Simulation summary

orthorhombic Be2 N3 P1 in Imm2 was studied in r2SCAN+rVV10, where its volume of the conventional unit cell (Z = 2) equals 92.76 Å³.
rhombohedral Br1 In2 Li1 S3 in R-3m was studied in r²SCAN, where its unit cell volume (hexagonal axes, Z = 6) equals 969.8 Å³ and its volume per atom equals 23.09 Å³.
Within r2SCAN+rVV10, monoclinic C₉H₆F₃N in P2₁/c is found to have a volume of the unit cell (76 atoms) of 747.8 Å³ and a volume per atom of 9.840 Å³.
Within r²SCAN, orthorhombic Ga1 V3 in Cmmm is found to have a unit-cell volume of 108.8 Å³ and a number of formula units Z of 2.
Within PBE+U, orthorhombic Co5 Li1 O8 in Pmna is found to have a cell volume V (Z = 2) of 263.8 Å³.
rhombohedral Al4 Rh1 in R-3m was studied in r²SCAN, where its volume of the unit cell (hexagonal axes, 15 atoms) equals 229.0 Å³.
Within PBEsol, monoclinic Ge2 Mg5 O1 Sr1 in Cm is found to have a cell volume V (Z = 2) of 355.2 Å³.
Within PBEsol, orthorhombic Co1 Cu1 Ni1 W1 in Pmmm is found to have a unit cell volume (Z = 1) of 47.21 Å³ and a volume per atom of 11.80 Å³.